CoCuTlS$_2$ in Cc, monoclinic was studied in r2SCAN meta-GGA, where its total spin moment equals 0.00 μB/formula unit. Within DFT-LDA, Fe3SO6 in R3 (remark: doubtful: the smearing may have much effect on the result; another spin order may be lower) is found to have a total magnetic moment of 4.08 μB per formula unit. Within r²SCAN+rVV10, BeCN2 in P63mc is found to have a net moment of 0.00 μB/formula unit. Within r2SCAN meta-GGA, VMn2Co3As3 in Imm2 is found to have a net magnetic moment of 7.00 μB/formula unit. NiCdCs$_2$F$_6$ in Fm-3m, cubic was studied in B1WC (remark: not the ground state), where its total magnetic moment per formula unit equals 2.0 μB. Within r2SCAN meta-GGA, Cd$_2$SiO$_4$ in Fd-3m, cubic is found to have a magnetic moment of 0.00 μB/formula unit. Within r2SCAN meta-GGA, InSiO3 in C2/c is found to have a total spin moment per formula unit of 0.00 μB. AlCo$_3$ in Fm-3m, cubic was studied in OFR2, where its total magnetic moment equals 4.22 μB per formula unit. AlCrCl$_6$ in R-3, rhombohedral was studied in HSE06 hybrid DFT (remark: another spin order may be lower), where its total magnetic moment per formula unit equals 3.00 μB. Ba1 F4 O1 Ti1 in Pbcn was studied in HSE06 hybrid DFT, where its total spin moment equals 0.00 μB per formula unit. brannerite-type V$_2$ZnO$_6$ was studied in r²SCAN+rVV10, where its total spin moment equals 0.00 μB/formula unit. La$_6$C$_2$Cl$_7$ in C2/m, monoclinic was studied in r²SCAN+rVV10, where its total magnetic moment equals 0.00 μB per formula unit. Na3PO4 in Pnma was studied in r2SCAN meta-GGA, where its net magnetisation per formula unit equals 0.00 μ_B. L21 Co$_2$FeGe was studied in HISS, where its total magnetic moment equals 6.0 μB/formula unit. Within DFT (PBEsol), Lu$_3$SmS$_8$ in P1, triclinic (remark: another spin order may be lower) is found to have a magnetic moment of 5.21 μB per formula unit. Within r2SCAN meta-GGA, Sc$_6$Y$_2$TlSe$_3$S$_9$ in P-3m1, trigonal is found to have a total spin moment of 0.00 μB/formula unit. SrAgO2 in P3112 was studied in r2SCAN meta-GGA, where its net magnetic moment equals 0.00 μB per formula unit. Within rVV10+U, NiCsCl$_3$ in P6$_3$/mmc, hexagonal (remark: other calculations of this phase find no net moment) is found to have a magnetic moment of 2.0 μB per formula unit. VSrO$_2$ in C2/m, monoclinic was studied in rMGGAC, where its magnetic moment equals 0.00 μB per formula unit. NiMg in Fd-3m, cubic was studied in r2SCAN meta-GGA (remark: the magnetic order is undecided), where its magnetic moment equals 0.00 μB per formula unit. CuLi$_3$O$_3$ in P4$_2$/mnm, tetragonal was studied in r2SCAN meta-GGA, where its net magnetic moment equals 0.00 μB per formula unit. AlScCuO$_4$ in Cm, monoclinic was studied in r2SCAN meta-GGA, where its net magnetisation per formula unit equals 1.00 μ_B. Ruddlesden-Popper Fe$_2$Sr$_3$O$_6$ was studied in HSE06 hybrid DFT, where its net magnetisation per formula unit equals 0.00 μ_B. MnS in I-4m2 was studied in B3LYP, where its total magnetic moment equals 0.00 μB per formula unit.